First-principles data

According to r2SCAN meta-GGA, Fr3K(SeO3)2 in P-3m1 has an in-plane (ab) hole effective mass of 26 mₑ and a m_h* (∥ c) of 2.1 mₑ.
According to r2SCAN meta-GGA, NbLi7O6 in R3 (at a temperature of 300 K) has a κ_ph ∥ a of 3.4 W m⁻¹ K⁻¹, a κ_lat (b axis) of 3.4 W m⁻¹ K⁻¹ and a κ_L along c of 4.7 W m⁻¹ K⁻¹.
According to r²SCAN+U, Cu3(PO4)2·H2O in C2/c has a magnetization M of 0.0 μB per atom.
At the r2SCAN meta-GGA level, In2ZnCu2S5 in Cm shows an effective electron mass at 8° to the c direction of 0.12 mₑ, an effective electron mass in the b direction of 0.13 mₑ and a m_e* (8° from a*) of 0.14 mₑ.
According to r2SCAN meta-GGA, RuFe2Hf3 in P4/mmm has an elastic stiffness C11 of 344 GPa, an elastic stiffness C12 of 89.4 GPa, an elastic stiffness C13 of 85.6 GPa, an elastic stiffness C33 of 354 GPa, an elastic stiffness C44 of 70.4 GPa and an elastic stiffness C66 of 79.2 GPa.
According to r²SCAN+rVV10, BiSn4 in P2_1/c has an intensity reflection coefficient at 450 nm of 81 %, an intensity reflection coefficient at 550 nm of 83 %, an intensity reflection coefficient at 633 nm of 85 % and an intensity reflection coefficient at 650 nm of 85 %.
According to r²SCAN+rVV10, SnIn2O2 in I4/mmm has a magnetization M of 0.0 μB per atom.
According to r2SCAN meta-GGA, RhPb2LiO6 in P2_1/c has a formation energy of -1.2 eV/atom.